Calculated properties

| compound | symmetry | functional | average Y-site bond length (6 nearest neighbors) [Å] |
|---|---|---|---|
| Ra2YBiO6 | C2/m | PBEsol | 2.215 |